DFT results

When the lithium magnesium zinc nitride Li2MgZnN2 (R3m, #160) is calculated with r2SCAN+rVV10, the net moment is 0.00 μB/formula unit. When TiCl2 (P-3m1) is calculated with HSE06, the net moment is 0.00 μB/formula unit.